{"compound": "Ni₄P₂Y", "space_group": "P4₂/mnm", "method": "r2SCAN", "hyperbolic window width ΔE [eV]": 0.00, "metric chroma (C*)": 8, "CIELAB L*": 74, "CIELAB a*": 3, "b* value": 8, "smallest eigenvalue of the plasma frequency tensor [eV]": 2.59}
{"compound": "YCo2B2", "space_group": "I4/mmm", "method": "r2SCAN+rVV10", "hyperbolic window width ΔE [eV]": 0.00, "metric chroma (C*)": 9, "CIELAB L*": 74, "CIELAB a*": 2, "b* value": 9, "smallest eigenvalue of the plasma frequency tensor [eV]": 3.94}
{"compound": "Heusler AlNbRu₂", "method": "r2SCAN", "hyperbolic window width ΔE [eV]": 0.00, "metric chroma (C*)": 3, "CIELAB L*": 79, "CIELAB a*": -1, "b* value": -3, "flat-surface solar absorptance [%]": 46}
{"compound": "InPdY₂", "space_group": "Fm-3m", "method": "r2SCAN", "hyperbolic window width ΔE [eV]": 0.00, "metric chroma (C*)": 7, "CIELAB L*": 68, "CIELAB a*": 2, "b* value": 7, "smallest eigenvalue of the plasma frequency tensor [eV]": 4.65}